DFT results

compound	symmetry	case	method	surface energy [J/m2]
TiMo	Pmmn	(010) surface, 4.7 Å film	EAM (force field)	1.97